Formula & Method & Result \\
\hline
Se(10$\bar{1}$0)/BaO$_2$(001) heterostructure & r2SCAN+rVV10 with HSE06 band edges & valence band offset (Se relative to BaO$_2$) 0.25 eV; conduction band offset (Se relative to BaO$_2$) -2.04 eV \\
CuAlSe$_2$(101)/InN(11$\bar{2}$0) heterostructure & r2SCAN+rVV10 with HSE06 band edges & valence band offset (CuAlSe$_2$ relative to InN) 0.25 eV; conduction band offset (CuAlSe$_2$ relative to InN) 1.87 eV \\
Fm-3m BaS(100) on Pm-3m BaZrO3(100) & r2SCAN+rVV10 with HSE06 band edges & valence band offset (BaS relative to BaZrO$_3$) 1.53 eV; conduction band offset (BaS relative to BaZrO$_3$) -0.0885 eV \\
tetragonal ZrO$_2$(001)/ZnSe(100) heterostructure & r2SCAN+rVV10 with HSE06 band edges & valence band offset (ZrO$_2$ relative to ZnSe) -3.86 eV; conduction band offset (ZrO$_2$ relative to ZnSe) -0.51 eV \\